DFT results

TPSS run on AuP3O8 (C2/m) finished: unit-cell volume = 334.2 Å³, number of atoms in the cell = 24, volume per atom = 13.92 Å³
SevenNet-l3i5 (machine-learned potential) run on Al4CuInY (No. 123) finished: unit cell volume (Z = 1) = 133.6 Å³
MACE-MPA-0 (machine-learned potential) run on ordered Hf0.2Ti0.8N (No. 71) finished: unit cell volume (20 atoms) = 201.2 Å³
MACE-MPA-0 (machine-learned potential) run on O2Si (No. 9) finished: volume of the unit cell = 379.9 Å³, number of formula units Z = 8, volume per atom = 15.83 Å³